crystal  symmetry  functional  ωLO,max [cm-1]
ScLuO3  No. 62  DFT (r2SCAN)  711
ordered Hf0.75Ti0.25O2  No. 2  DFT (r2SCAN)  817
Cd2CaP2  No. 164  DFT (r2SCAN)  309
wolframite TaInO4  -  DFT (r2SCAN)  812
MoTe4Br  No. 2  r2SCAN and r2SCAN+rVV10  277
Co2K3F7  No. 5  r2SCAN+U and HSE06  515
BiLa3O7  No. 63  DFT (r2SCAN)  614
IrY2O6  No. 136  r2SCAN and HSE06  747
MgBaPF  No. 129  DFT (r2SCAN)  379
AlNiGd3S7  No. 173  r2SCAN and HSE06  499
vacancy-ordered double perovskite Cs2TeI6  -  r2SCAN and r2SCAN+rVV10  179
Na2HPO3  No. 14  DFT (r2SCAN)  2428
CuMgMn3O8  Cm  r2SCAN+U and HSE06  737
Ga2MnTeSe3  No. 1  r2SCAN+rVV10 and PBEsol+U  264
WSb2O6  No. 2  DFT (r2SCAN)  950
Cs2SnAs2  Ibam  r2SCAN and r2SCAN+rVV10  231